Calculated properties

According to MACE-MPA-0 (machine-learned potential), In2GaAl2As5 [Cm] has a unit cell volume of 515.1 Å³ and a number of atoms in the cell of 20.
At the PBEsol level, Cd<sub>5</sub>Se<sub>2</sub>Te<sub>3</sub> [Immm] shows a volume of the unit cell of 504.7 Å³, a number of atoms in the cell of 20 and a volume per atom of 25.24 Å³.